- Na₂Zn(N₃)₄ (space group I-42m, no. 121): r²SCAN unit-cell volume (Z = 2) 427.8 Å³, volume per atom 14.26 Å³
- Ta3CrVC5 (space group R3m): PET-OMat-S (machine-learned potential) unit-cell volume (hexagonal axes, Z = 3) 309.5 Å³